{"compound": "ScCu3O6", "space_group": "Cmmm", "system": "at 300 K", "method": "r2SCAN", "lattice thermal conductivity within one 100 nm grain (a) [W/(m K)]": 5.1, "lattice thermal conductivity within one 100 nm grain (b) [W/(m K)]": 5.2, "lattice thermal conductivity within one 100 nm grain (c) [W/(m K)]": 6.7}
{"compound": "SnBe2GeP4", "space_group": "I-4", "system": "at 600 K", "method": "r2SCAN", "lattice thermal conductivity within one 100 nm grain (a) [W/(m K)]": 7.7, "lattice thermal conductivity within one 100 nm grain (b) [W/(m K)]": 7.7, "lattice thermal conductivity within one 100 nm grain (c) [W/(m K)]": 6.2}
{"compound": "TiHf2O6", "space_group": "P4_2/mnm", "system": "at 300 K", "method": "r2SCAN", "lattice thermal conductivity within one 100 nm grain (a) [W/(m K)]": 5.0, "lattice thermal conductivity within one 100 nm grain (b) [W/(m K)]": 5.0, "lattice thermal conductivity within one 100 nm grain (c) [W/(m K)]": 5.4}
{"compound": "MgP2", "space_group": "Pna21", "system": "at 600 K", "method": "r2SCAN", "lattice thermal conductivity within one 100 nm grain (a) [W/(m K)]": 2.8, "lattice thermal conductivity within one 100 nm grain (b) [W/(m K)]": 3.2, "lattice thermal conductivity within one 100 nm grain (c) [W/(m K)]": 4.1}
{"compound": "Cd2Na4Si3O10", "space_group": "C2/c", "system": "at 600 K", "method": "r2SCAN", "lattice thermal conductivity within one 100 nm grain (a) [W/(m K)]": 1.2, "lattice thermal conductivity within one 100 nm grain (b) [W/(m K)]": 1.2, "lattice thermal conductivity within one 100 nm grain (c) [W/(m K)]": 1.6}
{"compound": "Cr2NiBaO8", "space_group": "R-3", "system": "at 300 K", "method": "r2SCAN+U", "lattice thermal conductivity within one 100 nm grain (a) [W/(m K)]": 2.5, "lattice thermal conductivity within one 100 nm grain (b) [W/(m K)]": 2.5, "lattice thermal conductivity within one 100 nm grain (c) [W/(m K)]": 1.5}
{"compound": "MnThTe3", "space_group": "Cmcm", "system": "at 300 K", "method": "r2SCAN+rVV10", "lattice thermal conductivity within one 100 nm grain (a) [W/(m K)]": 1.0, "lattice thermal conductivity within one 100 nm grain (b) [W/(m K)]": 0.57, "lattice thermal conductivity within one 100 nm grain (c) [W/(m K)]": 1.2}
{"compound": "Nb21S8", "space_group": "I4/m", "system": "at 300 K", "method": "r2SCAN", "remark": "metallic, and in good metals electrons carry most of the heat; the lattice part leaves out scattering by electrons, so may be too high", "lattice thermal conductivity within one 100 nm grain (a) [W/(m K)]": 2.8, "lattice thermal conductivity within one 100 nm grain (b) [W/(m K)]": 2.8, "lattice thermal conductivity within one 100 nm grain (c) [W/(m K)]": 10}